{"formula": "C9H3DyO6", "sg": "P4322", "xc": "r2SCAN+rVV10", "electron effective mass m* [m₀]": 14.00}
{"formula": "monoclinic MgV2O2F8", "sg": "C2/m", "xc": "r2SCAN+rVV10", "electron effective mass m* [m₀]": 18.00}
{"formula": "CaCdOS", "sg": "P63mc", "xc": "DFT (r2SCAN)", "electron effective mass m* [m₀]": 0.29}
{"formula": "BeCdZn2Te4", "sg": "R3m", "xc": "DFT (PBEsol)", "electron effective mass m* [m₀]": 0.10}
{"formula": "ZrSnF6", "sg": "Fm-3m", "xc": "DFT (r2SCAN)", "electron effective mass m* [m₀]": 1.60}
{"formula": "tetragonal MgGa2GeN4", "sg": "I-42m", "xc": "DFT (PBEsol)", "electron effective mass m* [m₀]": 0.19}
{"formula": "monoclinic K2LaSmSe4", "sg": "P2/m", "xc": "r2SCAN+rVV10", "electron effective mass m* [m₀]": 0.62}
{"formula": "C3H9In", "sg": "P42/n", "xc": "mTASK", "electron effective mass m* [m₀]": 1.19}
{"formula": "SrYAgS3", "sg": "P21/m", "xc": "DFT (r2SCAN)", "electron effective mass m* [m₀]": 0.51}
{"formula": "trigonal CaScIO6", "sg": "P-31c", "xc": "DFT (r2SCAN)", "electron effective mass m* [m₀]": 0.94}
{"formula": "Rb2ZnF6", "sg": "Fm-3m", "xc": "DFT (r2SCAN)", "electron effective mass m* [m₀]": 4.80}
{"formula": "orthorhombic Cs2NiRh2Se4", "sg": "Fmmm", "xc": "r2SCAN+rVV10", "electron effective mass m* [m₀]": 4.40}
{"formula": "monoclinic Na2SnSiO4(CO3)", "sg": "P2_1/m", "xc": "DFT (r2SCAN)", "electron effective mass m* [m₀]": 0.61}
{"formula": "monoclinic SnPbCd2SeTe3", "sg": "Pm", "xc": "DFT (PBEsol)", "electron effective mass m* [m₀]": 0.11}
{"formula": "O1-nickel(IV) oxide", "xc": "rVV10", "electron effective mass m* [m₀]": 0.74}
{"formula": "orthorhombic K2ZnGeO4", "sg": "Pca2_1", "xc": "DFT (r2SCAN)", "electron effective mass m* [m₀]": 0.41}